Simulation summary

- Li3AuH4O4 (Cm), sheet, 2 layers: MACE-MPA-0+D3(BJ) (machine-learned potential) cleavage energy Ecl 1.14 J m-2
- Ga₈Se₅S₃ (Cm), nanosheet, 1 layer: PBE+D3(BJ) cleavage energy Ecl 0.29 J m-2
- ReMoS₄ (Pm), nanosheet, 2 layers: rev-vdW-DF2 cleavage energy Ecl 0.47 J m-2
- MoSeTe (Pm), nanosheet, 1 layer: PET-OMAD-S+D3(BJ) (machine-learned potential) cleavage energy Ecl 0.88 J m-2
- GeBi₂Te₄ (R3̄m), nanosheet, 1 layer: rVV10 cleavage energy Ecl 0.42 J m-2
- ZrSSe (R3m), nanosheet, 2 layers: LDA cleavage energy Ecl 0.27 J m-2
- SnZrS₂Se₂ (P2/m), nanosheet, 2 layers: PBE+D3(BJ) cleavage energy Ecl 0.39 J m-2
- Ag₂ReCl₆ (R3̄), nanosheet, 2 layers: rev-vdW-DF2 cleavage energy Ecl 0.28 J m-2
- BiSbTe₃ (C2/m), nanosheet, 1 layer: PBE+D3(BJ) cleavage energy Ecl 0.46 J m-2
- Ge₂Sb₂Se₅ (P3̄m1), nanosheet, 2 layers: r2SCAN+rVV10 cleavage energy Ecl 0.30 J m-2
- Mo₂SSe₃ (C2/m), nanosheet, 2 layers: SevenNet-0+D3(BJ) (machine-learned potential) cleavage energy Ecl 0.54 J m-2
- Hf₄Se₃S₅ (Cm), nanosheet, 3 layers: SevenNet-0+D3(BJ) (machine-learned potential) cleavage energy Ecl 0.44 J m-2
- In4Se3S (Cm), sheet, 1 layer: PBE+D3(BJ) cleavage energy Ecl 0.30 J m-2
- NbSSe (P63mc), sheet, 1 layer: PBE+D3(BJ) cleavage energy Ecl 0.55 J m-2
- TaS2 (R-3m), sheet, 4 layers: LDA cleavage energy Ecl 0.35 J m-2
- GaInS₂ (P6₃mc), nanosheet, 4 layers: rVV10 cleavage energy Ecl 0.33 J m-2